[MACE-MPA-0 (machine-learned potential)] beta-cobalt: volume of the unit cell = 43.60 Å³, number of atoms in the cell = 4
[DFT (r2SCAN)] monoclinic Ag2Sc2S3Se (space group C2): volume of the unit cell = 399.8 Å³, number of formula units Z = 2
[DFT-PBEsol] tetragonal Ba5Se4Te (space group I4/m): volume of the unit cell = 729.5 Å³, number of atoms in the cell = 20
[DFT (r2SCAN)] SrGa2 (space group P6/mmm): volume of the unit cell = 77.09 Å³, number of atoms in the cell = 3